Calculated properties

At the r²SCAN level, WRh4Pt4 (I4/mmm) shows an Im ε_inter at ħω = 3 eV of 21 and an Im ε_inter at ħω = 5 eV of 5.6.
At the r²SCAN level, Y2IrPtIn4 (Amm2, No. 38) shows an Im ε_inter at ħω = 0.5 eV of 36, an Im ε_inter at ħω = 0.75 eV of 28, an Im ε_inter at ħω = 1 eV of 26, an Im ε_inter at ħω = 1.25 eV of 23, an Im ε_inter at ħω = 1.5 eV of 22 and an Im ε_inter at ħω = 2 eV of 18.
According to r²SCAN, Ca8CuSn2 (C2/m, No. 12) has an Im ε_inter at ħω = 3 eV of 8.0 and an Im ε_inter at ħω = 5 eV of 4.2.
At the r²SCAN level, Ca3NiSn4 (Pmmn, No. 59) shows an Im ε_inter at ħω = 3 eV of 13 and an Im ε_inter at ħω = 5 eV of 6.6.
According to r²SCAN, Zr2Pt4Al3 (Cmce, No. 64) has an Im ε_inter at ħω = 0.5 eV of 53, an Im ε_inter at ħω = 0.75 eV of 40, an Im ε_inter at ħω = 1 eV of 35, an Im ε_inter at ħω = 1.25 eV of 31, an Im ε_inter at ħω = 1.5 eV of 27 and an Im ε_inter at ħω = 2 eV of 18.
At the r²SCAN level, TiIrZn (P-3m1) shows an Im ε_inter at ħω = 3 eV of 18 and an Im ε_inter at ħω = 5 eV of 13.
At the r²SCAN level, Fe5Pt (Cmmm, No. 65) shows an Im ε_inter at ħω = 0.5 eV of 53, an Im ε_inter at ħω = 0.75 eV of 35, an Im ε_inter at ħω = 1 eV of 29, an Im ε_inter at ħω = 1.25 eV of 26, an Im ε_inter at ħω = 1.5 eV of 22 and an Im ε_inter at ħω = 2 eV of 18.
At the r²SCAN level, Cr2RhIr (Cmmm, No. 65) shows an Im ε_inter at ħω = 0.5 eV of 59, an Im ε_inter at ħω = 0.75 eV of 70, an Im ε_inter at ħω = 1 eV of 61, an Im ε_inter at ħω = 1.25 eV of 46, an Im ε_inter at ħω = 1.5 eV of 40 and an Im ε_inter at ħω = 2 eV of 24.